Mg$_{2}$MnTe$_{3}$ (space group Cc) by r2SCAN meta-GGA → mean Mn spin magnetic moment including the spin polarization it induces 4.94 μB
MnFe3Co8Ga4 (space group R-3m) by r2SCAN meta-GGA → magnetic moment on the manganese atom 3.06 μB
MnCoN$_{2}$ (space group P$\bar{4}$m2), 4:4 superlattice by r2SCAN meta-GGA → density 6.249 g/cm3, mean nearest-neighbour distance 1.821 angstrom, a-axis length 2.968 angstrom, c 17.12 angstrom, mean interatomic distance between cobalt and its 4 nearest neighbouring atoms 1.832 angstrom, mean interatomic distance between manganese and its 4 nearest neighbouring atoms 1.827 angstrom
Pd$_{4}$Pt$_{3}$P$_{2}$ (space group P$\bar{1}$) by r2SCAN meta-GGA → main component V$_{zz}$ of the EFG tensor at P 0.98 ×10²¹ V/m², electric field gradient asymmetry η at the phosphorus nucleus 0.56